{"formula": "VWC", "sg": "P2_12_12", "case": "spin-orbit: if heavy", "xc": "Ziman's formula (on r2SCAN's electron-phonon coupling, with PBEsol's spin-orbit correction)", "phonon-limited TCR at 300 K (r2SCAN, including any SOC correction) [% per K]": 0.407}
{"formula": "TiTa5Re4", "sg": "P4/mmm", "case": "spin-orbit: if heavy", "xc": "Ziman's formula (on r2SCAN's electron-phonon coupling, with PBEsol's spin-orbit correction)", "phonon-limited TCR at 300 K (r2SCAN, including any SOC correction) [% per K]": 0.371}